Computed values

When FePt4Ag (P4/mmm) is calculated with DFT-r2SCAN, the magnetic moment is 4.12 μB per formula unit.

When ZrSnO3 (#148) is calculated with r²SCAN+rVV10, the total spin moment is 0.00 μB per formula unit.

When orthorhombic HCl is calculated with DFT-r2SCAN, the net moment is 0.00 μB/formula unit.

We ran DFT-PBEsol on CoAl (P-3m1) (remark: another spin order may be lower) and found that its net moment per formula unit is 1.4 μB.

We ran DFT-r2SCAN on HoAgTe2 (#113) (remark: other calculations of this phase find no net moment) and found that its magnetic moment per formula unit is 3.90 μB.

We ran DFT-r2SCAN on ScMg2Si2 (#65) and found that its total magnetic moment per formula unit is 0.00 μB.

When DyNi4In (#216) is calculated with DFT-r2SCAN (remark: 4f moments left out), the net magnetic moment is 0.00 μB/formula unit.

When K2BaTa2O7 (#139) is calculated with DFT-r2SCAN, the total spin moment per formula unit is 0.00 μB.

When BaMgHgAs2 (#119) is calculated with r²SCAN+rVV10, the net moment per formula unit is 0.00 μB.

When PbNd6Ge2S14 (P3) is calculated with DFT-r2SCAN (remark: 4f moments left out), the total magnetic moment is 0.00 μB/formula unit.

When Ba13Au2 (#2) is calculated with DFT-r2SCAN, the total magnetic moment is 0.10 μB/formula unit.

When Zn2AuAlS4 (#5) is calculated with DFT-r2SCAN, the magnetic moment per formula unit is 0.00 μB.